First-principles data

| formula | symmetry | system | theory | result | measured |
|---|---|---|---|---|---|
| Ta₃Te₂Se₄ | P3m1, No. 156 | - | r2SCAN+rVV10 | energy above hull 46 meV/atom; cohesive energy 5.26 eV/atom; states at Fermi level 0.42 per eV per atom; unenhanced Sommerfeld coefficient 9.00 mJ/(mol K²); density 8.30 g/cm³; formation energy with spin-orbit coupling -0.725 eV/atom | - |
| La6WO12 | R-3 | - | DFT (r2SCAN) | vibrational entropy (50 K) 38 J/(mol K); vibrational entropy (100 K) 129 J/(mol K); vibrational entropy (200 K) 312 J/(mol K); vibrational entropy (298 K) 456 J/(mol K); vibrational entropy (600 K) 756 J/(mol K); vibrational entropy (1000 K) 990 J/(mol K) | La6WO12 (phase not stated): standard entropy 472 J/(mol K) |
| La2PdCu3Sb4 | P-4m2 | - | DFT (r2SCAN) | energy above hull 56 meV/atom; cohesive energy 4.07 eV/atom; states at Fermi level 0.21 per eV per atom; unenhanced Sommerfeld coefficient 4.9 mJ/(mol K²); density 7.96 g/cm³; formation energy with spin-orbit coupling -0.681 eV/atom | - |
| PbZrO4 | I41md | - | DFT (r2SCAN) | vibrational entropy (50 K) 10.2 J/(mol K); vibrational entropy (100 K) 35.4 J/(mol K); vibrational entropy (200 K) 87.6 J/(mol K); vibrational entropy (298 K) 131.4 J/(mol K); vibrational entropy (600 K) 223.8 J/(mol K); vibrational entropy (1000 K) 297.6 J/(mol K) | - |
| Sn₃Au₇Y₃ | P6₃/m, No. 176 | - | DFT (r2SCAN) | energy above hull 11 meV/atom; cohesive energy 4.24 eV/atom; states at Fermi level 0.38 per eV per atom; unenhanced Sommerfeld coefficient 11.6 mJ/(mol K²); density 12.03 g/cm³; formation energy with spin-orbit coupling -0.705 eV/atom | - |
| Au₂CoLa₈ | C2/m, No. 12 | - | DFT (r2SCAN) | energy above hull 44 meV/atom; cohesive energy 4.23 eV/atom; states at Fermi level 0.92 per eV per atom; unenhanced Sommerfeld coefficient 23.9 mJ/(mol K²); density 7.79 g/cm³; formation energy with spin-orbit coupling -0.337 eV/atom | - |
| rock-salt strontium selenide (SrSe) | Fm-3m, No. 225 | - | DFT (LDA) | mean linear thermal expansion coefficient at 300 K 13.32 10⁻⁶/K; mean Grüneisen parameter at 300 K 1.437; heat capacity at constant pressure at 300 K 49.22 J/(mol K); entropy at 298.15 K 79.36 J/(mol K) | - |
| Hf3NbZn8 | R3m | - | DFT (r2SCAN) | energy above hull 9 meV/atom; cohesive energy 3.37 eV/atom; states at Fermi level 0.48 per eV per atom; unenhanced Sommerfeld coefficient 13.7 mJ/(mol K²); density 10.11 g/cm³; formation energy with spin-orbit coupling -0.264 eV/atom | - |
| PtY₂Si₂ | P4/mbm, No. 127 | - | DFT (r2SCAN) | energy above hull 58 meV/atom; cohesive energy 5.73 eV/atom; states at Fermi level 0.34 per eV per atom; unenhanced Sommerfeld coefficient 4.00 mJ/(mol K²); density 7.44 g/cm³; formation energy with spin-orbit coupling -1.073 eV/atom | - |
| orthorhombic NbSrO₃ | - | - | DFT (r2SCAN) | isochoric heat capacity (50 K) 19.0 J/(mol K); isochoric heat capacity (100 K) 46.5 J/(mol K); isochoric heat capacity (200 K) 83.0 J/(mol K); isochoric heat capacity (298 K) 100.5 J/(mol K); isochoric heat capacity (600 K) 117.5 J/(mol K); isochoric heat capacity (1000 K) 122.0 J/(mol K) | - |
| Sc2ZrRh3 | P4/mmm | - | DFT (r2SCAN) | energy above hull 25 meV/atom; cohesive energy 5.99 eV/atom; states at Fermi level 0.64 per eV per atom; unenhanced Sommerfeld coefficient 9.12 mJ/(mol K²); density 7.97 g/cm³ | - |
| Pd₂Co₅ | C2/m, No. 12 | (100)-oriented surface, 8.4 Å thick film | PBEsol+DMFT | electronic heat capacity coefficient γ 182.49 mJ/(mol K²) | - |